γ-In2Se3 in P61 | HSE06 with spin-orbit coupling where it matters, averaged at 300 K, over all directions | mean hole mass in HSE06 1.81 mₑ